Calculated properties

At the r²SCAN+rVV10 level, KEu₂Cd₂Sb₃ (space group Pnma) shows a mean Bader basin volume (K) of 21.6 Å³, a mean Bader basin volume (Eu) of 22.4 Å³, a mean Bader basin volume (Cd) of 24.0 Å³ and a mean Bader basin volume (Sb) of 42.1 Å³.
According to r²SCAN+rVV10 with HSE06 band edges, R-3 CaPdF₆(01-12) on a Pnma Ca₂SiO₄(010) substrate has a valence offset (film less substrate) of -2.65 eV and a conduction offset (film less substrate) of -4.14 eV.
According to r2SCAN, Ta₅In (space group Cmmm) has a states at Fermi level with spin-orbit coupling of 0.90 per eV per atom.
At the r²SCAN+rVV10 level, AsPoBr (space group P3m1) shows an electrons per atom (filled shells, As 4s) of 1.9, a band centre from the valence band top (filled shells, As 4s) of -10.47 eV, an electrons per atom (filled shells, As 4p) of 2.9, an electrons per atom (filled shells, Po 6p) of 3.7, a band centre from the valence band top (filled shells, Po 6p) of -3.15 eV and an electrons per atom (filled shells, Br 4p) of 5.4.
According to r²SCAN+rVV10, the (100) ScOI surface (space group C2/m) (terminated by I over I and 2 Sc) has a surface energy of 0.12 J/m2.
According to PET-MAD-S 1.6 (machine-learned potential), MgLaPt₂Al₂ (space group P-3m1) has a shear modulus (Hill average) of 31.71 GPa, a Young's modulus (Hill average) of 84.18 GPa, an elastic constant C11 of 162.4 GPa, an elastic constant C12 of 79.42 GPa, an elastic constant C13 of 52.31 GPa and an elastic constant C33 of 88.21 GPa.
According to r²SCAN+rVV10, AgZn2AlTe4 (space group I-42m) has a rms displacement at 298 K (Ag, c) of 0.153 Å, a rms displacement at 298 K (Ag, perpendicular to c) of 0.152 Å, a rms displacement at 298 K (Zn, c) of 0.132 Å, a rms displacement at 298 K (Zn, perpendicular to c) of 0.129 Å, a rms displacement at 298 K (Al, c) of 0.107 Å and a rms displacement at 298 K (Al, perpendicular to c) of 0.114 Å.
At the r²SCAN shifted to the HSE06 gap level, CsRbNpF₆ (space group P-31c) shows an onset of direct absorption at 1 per μm of 7.83 eV, a theoretical onset above band gap of 3.64 eV, an onset of direct absorption at 10 per μm of 8.07 eV, a direct absorption at 589 nm of 0.00 per μm and an efficiency of an ideal solar cell 0.5 μm thick by direct absorption of 0.0 %.
According to r2SCAN, AgAl5Se8 (space group C2) has a volume of 24.9 Å³/atom.
At the r2SCAN level, Zr₄AlGe₇ (space group I-4m2) shows a states at the Fermi level per eV per atom of its element (Zr 4d) of 0.35, a states at the Fermi level per eV per atom of its element (Al 3p) of 0.10, a states at the Fermi level per eV per atom of its element (Ge 4s) of 0.012 and a states at the Fermi level per eV per atom of its element (Ge 4p) of 0.094.
At the DD-RSH-CAM level, Ta on Ga's site in beta-Ga2O3 (space group C2/m) (site 4i at 0.34 0 0.19) (remark: further charges may be stable) shows a transition level above valence band (+2/+1) of 4.69 eV and a transition level below conduction band (+2/+1) of 1.04 eV.
According to r2SCAN, Mn6GeSi (space group Amm2) has an elastic constant (C11) of 227 GPa, an elastic constant (C12) of 45.1 GPa, an elastic constant (C13) of 20.3 GPa, an elastic constant (C22) of 180 GPa, an elastic constant (C23) of 66.7 GPa and an elastic constant (C33) of 204 GPa.
At the r²SCAN+rVV10 level, KNa2HfCl8 (space group P2/m) shows a net magnetic moment of 0.00 μB/atom.
At the r²SCAN with HSE06 band edges level, a substitutional N impurity at the O site (N(O)) in AlSiO₃ (space group P-31m) (in the growth that favours it most) (remark: further charges may be stable) shows a formation energy with Fermi level at valence band top (charge 0) of 2.75 eV and a formation energy with Fermi level at valence band top (charge -1) of 5.01 eV.
At the SCAN level, Sr2STe (space group P4/nmm) shows a theoretical band gap of 2.56 eV.
According to GAM, a neutral missing As atom (v(As)) (site 2 of 3) in Al₆As₅Sb (space group C222) (24-atom cell) (remark: doubtful: the moment doesn't fit the electron count, so bands are partly filled on this k-mesh) has a net spin moment of the cell of 0.778 μB and a largest spin moment on one atom of 0.059 μB.
According to r²SCAN+rVV10, Np₂H₂Br₃Cl (space group P3m1) has a sizes of spin moments (with spin-orbit coupling, Np) of 3.20 μB and a net spin moment (with spin-orbit coupling) of 3.88 μB per formula unit.
At the r2SCAN level, PdAg (space group C2/m) shows a reflectance (450 nm) of 52 %, a reflectance (550 nm) of 56 %, a reflectance (633 nm) of 61 % and a reflectance (650 nm) of 61 %.
At the vdW-DF-cx level, SrLi2Y3S6 (space group C2/m) shows a formation energy of -2.21 eV/atom.
According to r²SCAN with HSE06 band edges, a substitutional Pr impurity at the Zn site (Pr(Zn)) in Zn₅SeS₄ (space group I-4m2) (site 4e at 0 0 0.4, in the growth that favours it most) has a formation energy with Fermi level at valence band top (charge +1) of -0.01 eV, a formation energy with Fermi level at valence band top (charge 0) of 3.00 eV and a formation energy with Fermi level at valence band top (charge -1) of 6.24 eV.
At the r²SCAN with HSE06 band edges level, a substitutional Cd impurity at the Li site (Cd(Li)) in Li₂PtH₆ (space group Fm-3m) (in equilibrium with the phases into which the crystal would decompose) shows a formation energy with Fermi level in mid gap of 0.40 eV.
At the r2SCAN level, the (110) Ba₃Mg₂ surface (space group P4/mmm) (6.0 Å film) shows a density of states within about 0.2 eV of the Fermi level of 1.331 states/eV per atom.
According to r2SCAN, RbNi₂Se₃ (space group R-3m) has an electron density of states mass of 0.90 m_e, an effective density of conduction states at 300 K of 2.1e+19 per cm³, a distance to the next conduction band of 0.36 eV, a hole mass of 2.2 m_e, a hole density of states mass of 8.3 m_e and an effective density of valence states at 300 K of 6e+20 per cm³.
According to r²SCAN + spin-orbit coupling, n-type carriers in Sn₆SiO₈ (space group P6₃mc) has a highest power factor over relaxation time (300 K) of 11 ×10¹⁰ W/(m K² s), a highest power factor over relaxation time (600 K) of 28 ×10¹⁰ W/(m K² s) and a highest power factor over relaxation time (900 K) of 38 ×10¹⁰ W/(m K² s).
At the r²SCAN+rVV10 with HSE06 band edges level, P4/nmm HfSiS(001) on Fd-3m MgAl2O4(100) (remark: this method failed a lab check: a barrier's change between two metals on one substrate) shows an electron barrier of 1.66 eV and a hole barrier of 5.61 eV.
At the r²SCAN+rVV10 level, C₃₂H₂₈Co₃N₆O₁₀ (space group P-1) shows a bulk over shear modulus of 3.25, a longitudinal sound speed of 4.28 km/s, a transverse sound speed of 2.00 km/s, a mean sound speed of 2.25 km/s, a Debye temperature of 314 K and a minimum lattice thermal conductivity of 1.0 W/(m K).
According to r²SCAN and r²SCAN+rVV10, MgCdSeS (space group P3m1) has an electronic permittivity of 4.89, an ionic permittivity of 2.88, a refractive index of 2.21, a birefringence of 0.013, a reflectance below the gap of 0.142 and an electronic polarisability of 13.7 Å³ per formula unit.
According to r2SCAN, ScMgZrAg (space group P4mm) has a field gradient Vzz (Ag) of -3.84 ×10²¹ V/m² and a field gradient's asymmetry (Ag) of 0.00.
According to r2SCAN, Ba₉In₄H (space group I4/m) has a states at the Fermi level of 1.18 per eV per atom.
At the r2SCAN level, Sc₅Sb₂Te₂ (space group Cmce) shows a net spin moment (with spin-orbit coupling) of 0.54 μB per formula unit.
According to r2SCAN, GePb₂Te₃ (space group P-3m1) has a theoretical band gap of 0.88 eV.
According to r²SCAN+rVV10, Na₂GaAlSe₄ (space group I-4) has an electron density of states mass of 0.25 m_e, an effective density of conduction states at 300 K of 3.1e+18 per cm³, a distance to the next conduction band of 1.03 eV, a hole mass of 0.72 m_e, a hole density of states mass of 0.75 m_e and an effective density of valence states at 300 K of 1.6e+19 per cm³.